PBEsol+DMFT predicts that the cobalt gallium carbide Co5GaC2 (Immm) has an electronic heat capacity coefficient γ of 25.656 mJ/(mol K²).
DFT (r2SCAN) gives the barium rhodium iridium boride Ba2Rh2Ir3B4 (Fmmm) an energy above hull of 0.0 meV/atom, a cohesive energy of 6.12 eV/atom, a states at Fermi level of 0.33 per eV per atom, an unenhanced Sommerfeld coefficient of 8.5 mJ/(mol K²), a density of 11.03 g/cm³ and a formation energy with spin-orbit coupling of -0.553 eV/atom.
r²SCAN, harmonic gives Fe3Si4B (I4/mcm) a ratio of the lowest phonon gap's upper edge to its lower (1 if there is no gap) by r2SCAN of 1.24, a zero-point energy by r2SCAN of 55.8 meV per atom and a vibrational entropy at 298 K by r2SCAN of 167.2 J/(mol K).
DFT (r2SCAN) gives Ge2TeS (P21/m) an isochoric heat capacity (50 K) of 46.0 J/(mol K), an isochoric heat capacity (100 K) of 74.8 J/(mol K), an isochoric heat capacity (200 K) of 91.6 J/(mol K), an isochoric heat capacity (298 K) of 96.0 J/(mol K), an isochoric heat capacity (600 K) of 98.8 J/(mol K) and an isochoric heat capacity (1000 K) of 99.6 J/(mol K).